orthorhombic manganese(II) sulfate (Imma)
functional: r2SCAN
total magnetic moment: 0.00 μB/formula unit

cubic Cr5K2O12 (F-43m)
functional: r2SCAN
net magnetic moment: 0.00 μB per formula unit

rhombohedral ReKF6 (R-3m)
functional: r2SCAN
net magnetisation: 2.0 μB per formula unit

tetragonal Mn4KAs3 (P4/mmm)
functional: optPBE-vdW
remark: doubtful: it relaxed to a cell whose proportions differ from the given one's by over 8%; other calculations of this phase find no net moment
total magnetic moment: 9.44 μB per formula unit

orthorhombic TaDy3O7 (C222_1)
functional: r²SCAN0
remark: 4f moments left out
total magnetic moment per formula unit: 0.00 μ_B

inverse Heusler CoMn2Si
functional: RPBE
remark: doubtful
total magnetic moment per formula unit: 3.00 μB

monoclinic InRb2Te2 (P2_1/c)
functional: r²SCAN+rVV10
net magnetisation: 0.00 μB per formula unit

rhombohedral Hf4ScC3N2 (R-3m)
functional: r2SCAN
magnetic moment: 0.00 μB/formula unit

cubic Zr4Cu3SrO12 (Im-3)
functional: r2SCAN
magnetic moment: 0.00 μB/formula unit

B2 zirconium cobalt
functional: r2SCAN
remark: not the ground state
total magnetic moment per formula unit: 1.00 μ_B

orthorhombic Sr4GeO3 (Cmcm)
functional: r2SCAN
net magnetisation: 0.00 μB per formula unit

D03 CoFe3
functional: r2SCAN
magnetic moment: 9.73 μB per formula unit